CuMg<sub>2</sub>NiO<sub>4</sub> (copper magnesium nickel oxide) (Imma, #74); the RPA on the rivals' mixture (on r²SCAN's orbitals); energy relative to the competing phase assemblage in the random-phase approximation: 59 meV atom⁻¹